Computed values

intermetallic Mg2Ag3Zn in Cmmm, orthorhombic by r2SCAN => field gradient Vzz (Mg) 0.17 ×10²¹ V/m², field gradient's asymmetry (Mg) 0.56, quadrupole coupling size (Mg) 0.842 MHz, highest NQR line (Mg) 0.239 MHz, field gradient Vzz (Zn) -1.20 ×10²¹ V/m², field gradient's asymmetry (Zn) 0.02
intermetallic Y2Pd3Ga9 in C2/c, monoclinic by r2SCAN => field gradient Vzz (Y) 0.48 ×10²¹ V/m², field gradient's asymmetry (Y) 0.57
ZrWMoO8 (zirconium tungsten molybdate) in R3, rhombohedral by r2SCAN => field gradient Vzz (W) 19.6 ×10²¹ V/m², field gradient's asymmetry (W) 0.17, field gradient Vzz (Mo) 8.05 ×10²¹ V/m², field gradient's asymmetry (Mo) 0.15, quadrupole coupling size (Mo) 4.28 MHz, highest NQR line (Mo) 1.28 MHz
Pd2PtSb4 (palladium platinum antimonide) in C2/m, monoclinic by r2SCAN => field gradient Vzz (Pd) -1.61 ×10²¹ V/m², field gradient's asymmetry (Pd) 0.79, quadrupole coupling size (Pd) 25.7 MHz, highest NQR line (Pd) 7.03 MHz
intermetallic Ti2RhSn in P4/mmm, tetragonal by r2SCAN => field gradient Vzz (Ti) -2.19 ×10²¹ V/m², field gradient's asymmetry (Ti) 0.04, quadrupole coupling size (Ti) 13.1 MHz, highest NQR line (Ti) 2.80 MHz, field gradient Vzz (Rh) -6.19 ×10²¹ V/m², field gradient's asymmetry (Rh) 0.00
intermetallic Ti2Ni3Zn2 in R-3m, rhombohedral by r2SCAN => field gradient Vzz (Ti) 5.73 ×10²¹ V/m², field gradient's asymmetry (Ti) 0.00, quadrupole coupling size (Ti) 34.2 MHz, highest NQR line (Ti) 7.34 MHz, field gradient Vzz (Zn) -3.99 ×10²¹ V/m², field gradient's asymmetry (Zn) 0.00
LiPa2PuS4 (lithium protactinium plutonium sulfide) in P2/m, monoclinic by r2SCAN => field gradient Vzz (Li) 0.01 ×10²¹ V/m²
Y3C (yttrium carbide) in Immm, orthorhombic by r²SCAN+rVV10 => field gradient Vzz (C) 0.55 ×10²¹ V/m², field gradient's asymmetry (C) 0.65
Ho2CF2 in P-3m1, trigonal by r2SCAN => field gradient Vzz (C) 0.049 ×10²¹ V/m², field gradient's asymmetry (C) 0.00, field gradient Vzz (F) 0.25 ×10²¹ V/m², field gradient's asymmetry (F) 0.00
BaCoPuO5 (barium cobalt plutonium oxide) in C2/c, monoclinic by r²SCAN+U => field gradient Vzz (Ba) 21.2 ×10²¹ V/m², field gradient's asymmetry (Ba) 0.20, quadrupole coupling size (Ba) 121 MHz, highest NQR line (Ba) 60.8 MHz, field gradient Vzz (Co) 1.83 ×10²¹ V/m², field gradient's asymmetry (Co) 0.69
Na2SrCaCl6 (sodium strontium calcium chloride) in R3, rhombohedral by r²SCAN+rVV10 => field gradient Vzz (Sr) 1.52 ×10²¹ V/m², field gradient's asymmetry (Sr) 0.00, quadrupole coupling size (Sr) 11.2 MHz, highest NQR line (Sr) 1.87 MHz, field gradient Vzz (Ca) 0.29 ×10²¹ V/m², field gradient's asymmetry (Ca) 0.00
intermetallic MnRhAl2 in P4/mmm, tetragonal by r2SCAN => field gradient Vzz (Mn) 0.59 ×10²¹ V/m², field gradient's asymmetry (Mn) 0.61, quadrupole coupling size (Mn) 4.70 MHz, highest NQR line (Mn) 1.32 MHz, field gradient Vzz (Rh) 5.91 ×10²¹ V/m², field gradient's asymmetry (Rh) 0.15
K2NiVS4 (potassium nickel vanadium sulfide) in Fddd, orthorhombic by r²SCAN+rVV10 => field gradient Vzz (S) 4.30 ×10²¹ V/m², field gradient's asymmetry (S) 0.51, quadrupole coupling size (S) 7.21 MHz, highest NQR line (S) 3.75 MHz
Ba2YTaS6 (barium yttrium tantalum sulfide) in R-3m, rhombohedral by r²SCAN+rVV10 => field gradient Vzz (Y) -4.56 ×10²¹ V/m², field gradient's asymmetry (Y) 0.00
Zr9Mo4B in P63/mmc by r2SCAN => field gradient Vzz (B) -0.80 ×10²¹ V/m², field gradient's asymmetry (B) 0.00, quadrupole coupling size (B) 0.787 MHz, highest NQR line (B) 0.393 MHz
RbSmP4O12 in C2/c by r2SCAN => field gradient Vzz (Rb) -2.97 ×10²¹ V/m², field gradient's asymmetry (Rb) 0.70, quadrupole coupling size (Rb) 9.58 MHz, highest NQR line (Rb) 5.17 MHz
Fe2GaO4 (iron gallium oxide) in C2/c, monoclinic by r²SCAN+U => field gradient Vzz (Ga) 1.08 ×10²¹ V/m², field gradient's asymmetry (Ga) 0.77, quadrupole coupling size (Ga) 4.45 MHz, highest NQR line (Ga) 2.44 MHz
CaLaON in P4/mmm, tetragonal by r2SCAN => field gradient Vzz (Ca) -4.27 ×10²¹ V/m², field gradient's asymmetry (Ca) 0.00, quadrupole coupling size (Ca) 4.21 MHz, highest NQR line (Ca) 0.903 MHz, field gradient Vzz (La) 9.71 ×10²¹ V/m², field gradient's asymmetry (La) 0.00
Sr2Rh4PdSb3 (strontium rhodium palladium antimonide) in P-4m2, tetragonal by r2SCAN => field gradient Vzz (Sr) 1.41 ×10²¹ V/m², field gradient's asymmetry (Sr) 0.91, quadrupole coupling size (Sr) 10.4 MHz, highest NQR line (Sr) 1.62 MHz, field gradient Vzz (Pd) 0.26 ×10²¹ V/m², field gradient's asymmetry (Pd) 0.00
intermetallic LaMgCu10 in Pmmm, orthorhombic by r2SCAN => field gradient Vzz (La) 7.54 ×10²¹ V/m², field gradient's asymmetry (La) 0.12, quadrupole coupling size (La) 37.6 MHz, highest NQR line (La) 8.04 MHz, field gradient Vzz (Mg) 1.65 ×10²¹ V/m², field gradient's asymmetry (Mg) 0.05
HgIn2TeS3 in P1 by r²SCAN+rVV10 => field gradient Vzz (Te) -15.2 ×10²¹ V/m², field gradient's asymmetry (Te) 0.30
Y4ZnInAl2 in R-3m by r2SCAN => field gradient Vzz (Zn) 0.50 ×10²¹ V/m², field gradient's asymmetry (Zn) 0.00, quadrupole coupling size (Zn) 1.47 MHz, highest NQR line (Zn) 0.440 MHz, field gradient Vzz (In) -0.57 ×10²¹ V/m², field gradient's asymmetry (In) 0.00
MgIrCu in Imma by r2SCAN => field gradient Vzz (Mg) -1.02 ×10²¹ V/m², field gradient's asymmetry (Mg) 0.82, quadrupole coupling size (Mg) 4.89 MHz, highest NQR line (Mg) 1.33 MHz, field gradient Vzz (Cu) -6.44 ×10²¹ V/m², field gradient's asymmetry (Cu) 0.21
BaMnAgAs2 (barium manganese silver arsenide) in I-4m2, tetragonal by r2SCAN => field gradient Vzz (Ba) 0.36 ×10²¹ V/m², field gradient's asymmetry (Ba) 0.00, quadrupole coupling size (Ba) 2.05 MHz, highest NQR line (Ba) 1.02 MHz, field gradient Vzz (Mn) 1.52 ×10²¹ V/m², field gradient's asymmetry (Mn) 0.00